Computed values

HSE predicts that orthorhombic BFHfO3 (#51) (remark: without LO-TO splitting) has a highest-frequency Γ mode without LO–TO splitting of 1457 cm-1.